First-principles data

crystal	method	remark	electronic contribution to the dielectric constant	relative permittivity ε_r (static)
glassy Hf0.44Zr0.32Al0.16Ta0.08Ox	r2SCAN+rVV10	a learned potential made the glass	4.29	19.8